DFT results

hexagonal TaS2(0001)/fcc Al(111) interface; r2SCAN+rVV10; work of interfacial separation 1.12 J m-2; shortest nearest-neighbour distance across the interface 2.48 Å; contact potential difference Φ(TaS2) − Φ(Al) 1.95 eV